First-principles data

P63/mmc Cr2AlC(0001) on P6/mmm LaCu2(0001) / r²SCAN+rVV10 / interfacial work of separation: 3.76 J/m2 / minimum interfacial distance: 2.37 Å / ΔΦ (Cr$_{2}$AlC relative to LaCu$_{2}$): 0.416 eV